Computed values

We ran SCAN on TaRh7 (Fm-3m, #225) and found that its unit cell volume (32 atoms) is 445.5 Å³.
When CaIr2SiP (I4mm, #107) is calculated with BEEF-vdW, the volume of the conventional unit cell (10 atoms) is 164.9 Å³.
When In5GaSbPAs4 (Pm, #6) is calculated with PBEsol, the cell volume (12 atoms) is 339.5 Å³.
We ran PBEsol on BaCuSbTe3 (P21/m, #11) and found that its unit cell volume is 378.3 Å³ and its number of atoms in the cell is 12.
When BaAgSb (P63/mmc) is calculated with r²SCAN, the unit cell volume (6 atoms) is 191.0 Å³.
When LaZn3Si2 (P6/mmm, #191) is calculated with PBE, the cell volume V is 110.8 Å³, the number of formula units Z is 1 and the volume per atom is 18.47 Å³.
When Ba6HfO8 (Fm-3m, #225) is calculated with MACE-MPA-0 (machine-learned potential), the unit cell volume (60 atoms) is 1281 Å³.
When BiCuO2 (C2/m, #12) is calculated with HSE06, the cell volume (8 atoms) is 137.5 Å³.